crystal & symmetry & theory & result \\
\hline
Pt$_{3}$Au$_{7}$ & No. 38 & EAM (force field) & unit cell volume 327.4 Å³; number of formula units Z 2 \\
Mo$_{5}$B$_{6}$ & No. 65 & SevenNet-0 (machine-learned potential) & unit-cell volume (Z = 2) 222.0 Å³ \\
SrAu$_{2}$Ge$_{2}$ & No. 69 & r2SCAN meta-GGA & unit cell volume (Z = 4) 428.9 Å³ \\
Rb2WSe4 & Pnma & HSEsol & unit cell volume 924.8 Å³; number of atoms in the cell 28 \\
CaPtGe & No. 14 & r2SCAN meta-GGA & unit cell volume (Z = 4) 249.0 Å³ \\
ordered InTe$_{0.5}$Se$_{0.5}$ & No. 160 & PET-MAD-S 1.6+D3(BJ) (machine-learned potential) & cell volume V (hexagonal axes) 386.5 Å³; number of atoms in the cell 12 \\
SrCaGe & Pnma & HSE06 hybrid DFT & unit cell volume 370.8 Å³; number of atoms in the cell 12 \\
ZrTiSe4 & P2/m & r2SCAN+rVV10 & volume of the conventional unit cell 143.6 Å³; number of atoms in the cell 6 \\
ScInGa$_{2}$N$_{4}$ & No. 12 & HISS & unit cell volume 166.6 Å³; number of formula units Z 2; volume per atom 10.41 Å³ \\
In2Ga3P3As2 & R3m & r2SCAN+D3(BJ)-ATM+SOC & cell volume V (hexagonal axes, 30 atoms) 694.7 Å³ \\
Bi$_{2}$AsTe$_{3}$ & No. 164 & GGA-PBEsol & cell volume V 179.8 Å³; number of atoms in the cell 6 \\
M-type LuTaO$_{4}$ & No. 15 & HSE06 hybrid DFT & cell volume (24 atoms) 285.4 Å³ \\